First-principles data

With r²SCAN, we obtain for the 119Sn Mössbauer spectrum of ScMg2Sn3 (Cmmm) a mean isomer shift against CaSnO3 or SnO2 of 2.28 mm/s. With r²SCAN, we obtain for 119Sn Mössbauer spectroscopy of La$_{2}$PdRh$_{4}$Sn$_{3}$ (P-4m2) a mean isomer shift against CaSnO3 or SnO2 of 1.72 mm/s. With r²SCAN, we obtain for the 119Sn Mössbauer spectrum of In7Sn5 (Pmm2) a mean isomer shift against CaSnO3 or SnO2 of 2.88 mm/s. With r²SCAN, we obtain for the 119Sn Mössbauer spectrum of La2Sc4Sn3O2 (I4/mmm) a mean isomer shift against CaSnO3 or SnO2 of 1.81 mm/s.